DFT results

Q: What does r2SCAN+rVV10 give for Sr2SnS4 (strontium tin sulfide) (space group Cmmm, #65)?
A: The electron effective mass m* is 0.33 m_0.

Task: estimate the GGA-PBEsol result for titanium diselenide (TiSe2) (space group Pbcn, #60).
Answer: N(E) within ~0.4 eV of EF 0.417 states/eV per atom

Q: What does r²SCAN give for K2In2RuO6 (potassium indium ruthenium oxide) (space group C2/m, #12)?
A: The μ0M is 0.14 T.

Q: What does GGA-PBEsol give for a (11-20)-oriented surface of In4NP3 (space group P3m1, #156) (6.0 Å film)?
A: The surface EA is 4.4 eV.

Q: What does r²SCAN give for La3GaO6 (lanthanum gallium oxide) (space group Cmc2_1, #36) (at 300 K)?
A: The lattice thermal conductivity along the a axis within a single 100 nm grain is 2.0 W m⁻¹ K⁻¹, the lattice thermal conductivity along the b axis within a single 100 nm grain is 1.8 W m⁻¹ K⁻¹ and the lattice contribution to the thermal conductivity along c within one grain of size 100 nm is 2.7 W m⁻¹ K⁻¹.

Task: estimate the GGA-PBEsol result for the V-Mo compound V11Mo (space group Immm, #71) (-0.75% uniaxial strain along [010]).
Answer: N(E) within ~0.4 eV of EF 1.500 states/eV per atom, E_strained − E_unstrained 0.474 meV/atom and σ (uniaxial, tension positive) -1.593 GPa

Q: What does r²SCAN give for a complex of H in an interstitial position and a vacant S site (H_{i}–Va_{S}) in sphalerite (zinc sulphide)?
A: The metastable (0/+) defect level above the top of the valence band is 2.37 eV and the metastable (-/0) defect level above the top of the valence band is 1.63 eV.

Q: What does HSE give for RbTlCuBr4 (space group P-1)?
A: The magnitude of the largest Cu magnetic moment within atomic spheres is 0.57 μB.

Task: estimate the r2SCAN+rVV10 with HSE06 band edges result for a La substitutional on Sr (La_{Sr}) in S3SeSr4 (space group C2/m, #12) (site 4i at 0.13 0 0.38).
Answer: (0/+) defect level above the top of the valence band 3.22 eV and (0/+) defect level below the bottom of the conduction band 0.05 eV

Task: estimate the r2SCAN+rVV10 result for AgCaSTe2Y (space group Cmcm, #63).
Answer: electron mass parallel to the a-axis 0.38 m_0, me*[010] 0.72 m_0 and effective mass of electrons along the crystallographic c axis 1.0 m_0

Task: estimate the SevenNet-l3i5 (machine-learned potential) result for CaBi2TiO6 (calcium bismuth titanium oxide) (space group R3, #146) (at 8 GPa).
Answer: volume per atom 13 Å^3/atom

Q: What does r²SCAN give for the Nb-Ni-Ru compound Nb6NiRu (space group I4/mmm, #139)?
A: The 4d orbital population per Nb atom (occupied states) is 4.2, the Nb 4d-band center vs. EF (occupied states) is -2.24 eV, the 3d orbital population per Ni atom (occupied states) is 8.8, the Ni 3d-band center vs. EF (occupied states) is -2.23 eV, the 4d orbital population per Ru atom (occupied states) is 7.3 and the Ru 4d-band center vs. EF (occupied states) is -3.04 eV.

Task: estimate the r²SCAN result for the Hf-Ti-Zn-In compound HfTiZn2In (space group Amm2, #38).
Answer: CIELAB lightness 77, a* (CIELAB colour) 1, b* 4 and CIELAB chroma 4

Task: estimate the r2SCAN+rVV10 result for C12H8CuN5S2 (space group P-1).
Answer: ⟨q_Bader⟩(Cu) 0.80 e, ⟨q_Bader⟩(C) 0.45 e, ⟨q_Bader⟩(N) -1.39 e, ⟨q_Bader⟩(H) 0.09 e and ⟨q_Bader⟩(S) 0.05 e

Task: estimate the r²SCAN result for ClK4NpO10S2 (space group P2/c, #13).
Answer: magnitude of ms(Np) with SOC 1.47 μB and net spin moment with SOC 1.90 μB per formula unit

Task: estimate the r²SCAN result for the Ti-Ga-Al compound Ti6Ga2Al (space group P-62m, #189) (remark: metallic, and in good metals electrons carry most of the heat).
Answer: bulk/shear modulus ratio 2.04, speed of sound (longitudinal) 6.14 km/s, vt 3.35 km/s, Debye sound velocity vD 3.73 km/s, TD 434 K and minimum lattice thermal conductivity κ_min 1.1 W m⁻¹ K⁻¹